Simulation summary

At the DFT-r2SCAN level, NaBeAs in P63/mmc (at 600 K) shows a third- to second-order force ratio F3/F2 in percent at classical thermal displacements of 24, a four-phonon share of heat-carrying phonon scattering in per cent of 41 and a coherences' conductivity κC as a percentage of total lattice thermal conductivity of 3. At the DFT-r2SCAN level, Ba2TaMoN5 in Cmc21 (at 600 K) shows a third- to second-order force ratio F3/F2 in percent at classical thermal displacements of 21, a four-phonon share of heat-carrying phonon scattering in per cent of 13 and a coherences' conductivity κC as a percentage of total lattice thermal conductivity of 21. At the r2SCAN+U level, NiFeTeO6 in P42nm (at 600 K) shows a third- to second-order force ratio F3/F2 in percent at classical thermal displacements of 22, a four-phonon share of heat-carrying phonon scattering in per cent of 6 and a coherences' conductivity κC as a percentage of total lattice thermal conductivity of 9. According to r2SCAN+rVV10, tetragonal Al2BiP in I-42d (at 300 K) has a third- to second-order force ratio F3/F2 in percent at classical thermal displacements of 17, a four-phonon share of heat-carrying phonon scattering in per cent of 10 and a coherences' conductivity κC as a percentage of total lattice thermal conductivity of 0.00. At the r2SCAN+rVV10 level, Ba2ScInS5 in Cmc21 (at 300 K) shows a third- to second-order force ratio F3/F2 in percent at classical thermal displacements of 20, a four-phonon share of heat-carrying phonon scattering in per cent of 6 and a coherences' conductivity κC as a percentage of total lattice thermal conductivity of 7. According to DFT-r2SCAN, Hf(SO4)2 in Pnma (at 300 K) has a third- to second-order force ratio F3/F2 in percent at classical thermal displacements of 12. At the DFT-r2SCAN level, orthorhombic HoAsSe in Pnma (at 600 K) shows a third- to second-order force ratio F3/F2 in percent at classical thermal displacements of 24, a four-phonon share of heat-carrying phonon scattering in per cent of 15 and a coherences' conductivity κC as a percentage of total lattice thermal conductivity of 6. At the DFT-r2SCAN level, hexagonal Cs2Mo3O9(SeO3) in P63 (at 600 K) shows a third- to second-order force ratio F3/F2 in percent at classical thermal displacements of 21, a four-phonon share of heat-carrying phonon scattering in per cent of 21 and a coherences' conductivity κC as a percentage of total lattice thermal conductivity of 54. According to r2SCAN+rVV10, monoclinic GeSeS in P21/c (at 600 K) has a third- to second-order force ratio F3/F2 in percent at classical thermal displacements of 24, a four-phonon share of heat-carrying phonon scattering in per cent of 19 and a coherences' conductivity κC as a percentage of total lattice thermal conductivity of 9. At the r2SCAN+U level, trigonal Ca2VO3 in P-3m1 (at 600 K) shows a third- to second-order force ratio F3/F2 in percent at classical thermal displacements of 21, a four-phonon share of heat-carrying phonon scattering in per cent of 13 and a coherences' conductivity κC as a percentage of total lattice thermal conductivity of 3. At the r2SCAN+U level, Mg30NiVO32 in P4/mmm (at 600 K) shows a third- to second-order force ratio F3/F2 in percent at classical thermal displacements of 17 and a four-phonon share of heat-carrying phonon scattering in per cent of 8. According to DFT-r2SCAN, beta-barium orthotitanate (at 300 K) has a third- to second-order force ratio F3/F2 in percent at classical thermal displacements of 17, a four-phonon share of heat-carrying phonon scattering in per cent of 12 and a coherences' conductivity κC as a percentage of total lattice thermal conductivity of 29. At the r2SCAN+rVV10 level, tetragonal Ba4SbAsO in I4mm (at 300 K) shows a third- to second-order force ratio F3/F2 in percent at classical thermal displacements of 19, a four-phonon share of heat-carrying phonon scattering in per cent of 16 and a coherences' conductivity κC as a percentage of total lattice thermal conductivity of 16. According to DFT-r2SCAN, rhombohedral magnesium orthotellurate (Mg3TeO6) in R-3 (at 600 K) has a third- to second-order force ratio F3/F2 in percent at classical thermal displacements of 18, a four-phonon share of heat-carrying phonon scattering in per cent of 10 and a coherences' conductivity κC as a percentage of total lattice thermal conductivity of 20. At the DFT-r2SCAN level, orthorhombic AgCrZrS4 in Imma (at 600 K) shows a third- to second-order force ratio F3/F2 in percent at classical thermal displacements of 27, a four-phonon share of heat-carrying phonon scattering in per cent of 20 and a coherences' conductivity κC as a percentage of total lattice thermal conductivity of 23. According to r2SCAN+U, CoGa(BO3)2 in R-3 (at 600 K) has a third- to second-order force ratio F3/F2 in percent at classical thermal displacements of 17, a four-phonon share of heat-carrying phonon scattering in per cent of 6 and a coherences' conductivity κC as a percentage of total lattice thermal conductivity of 4.